Ga2Ag2Eu (I4/mmm, #139); DFT-r2SCAN (remark: another spin order may be lower); total magnetic moment per formula unit 7.11 μB
TlAs (P2_1/c, #14); r2SCAN+rVV10; total spin moment 0.00 μB per formula unit
BaMn2As2 (I4/mmm); vdW-DF2 (remark: in its own antiferromagnetic order); total spin moment 0.00 μB per formula unit
YNiCoO4 (Pnma); r2SCAN+U; net moment 2.00 μB/formula unit
CuBC4N4 (P-43m); DFT-r2SCAN; total spin moment 0.00 μB/formula unit
AgTiHf11Mg11B48 (P6/mmm, #191); DFT-PBEsol; magnetic moment 0.00 μB/formula unit
Cu2TlS2 (I4/mmm, #139); r2SCAN+rVV10; total spin moment per formula unit 0.00 μB
Ru2P2S (P21/c); r2SCAN+rVV10; total magnetic moment 0.00 μB/formula unit
GaCoFe5Ge (P4/mmm, #123); DFT-r2SCAN; total magnetic moment 14.86 μB per formula unit
PBr4Cl (P-43m); r2SCAN+D4; total magnetic moment 0.00 μB/formula unit
Cu5Ba10O17 (P-1, #2); DFT-r2SCAN; magnetic moment 0.00 μB per formula unit
FeK2Se2 (Ibam, #72); r2SCAN+rVV10 (remark: other calculations of this phase find no net moment); total magnetic moment 4.0 μB per formula unit
TlIn2B3O9 (C2/c, #15); r2SCAN+rVV10; magnetic moment per formula unit 0.00 μB
CoBaS2 (P2_1/m, #11); DFT-r2SCAN; total magnetic moment 0.00 μB per formula unit
CsCrCl3 (P63/mmc); DFT (LDA) (remark: other calculations of this phase find no net moment); net magnetic moment 4.00 μB per formula unit
Ni8Co2MnFe (P-31m, #162); DFT-PBEsol (remark: another spin order may be lower); total magnetic moment per formula unit 13.57 μB
InCdPS (Pmn2_1, #31); DFT-HSE06; net magnetic moment 0.00 μB per formula unit
InTh2 (I4/mcm, #140); DFT-r2SCAN; magnetic moment 0.00 μB per formula unit
MgCaLi2As2 (F-43m, #216); DFT-HSE06; magnetic moment per formula unit 0.00 μB
Sn3AlSb3 (P-3m1, #164); r2SCAN+rVV10; net magnetic moment 0.00 μB per formula unit
Pd9Fe6Ce (R-3m, #166); DFT-r2SCAN; magnetic moment per formula unit 20.78 μB
Te20O41 (P1, #1); B3LYP; net magnetic moment 0.00 μB per formula unit
MgErNaCl6 (C2, #5); r2SCAN+rVV10 (remark: 4f moments left out); magnetic moment per formula unit 0.00 μB
SnOs2Lu (Fm-3m, #225); DFT-r2SCAN; net moment per formula unit 0.00 μB